compound, space group, system, method, remark, mobility of electrons within the basal plane at T = 300 K [cm² V⁻¹ s⁻¹], measured
2H-SiC, P63mc, at 5 GPa, PBEsol on HSE06 bands + spin-orbit coupling, doubtful, 1362, "SiC (4H, P63mc): electron mobility = 1000 cm²/(V s) (in the basal plane, 298 K, low doping)"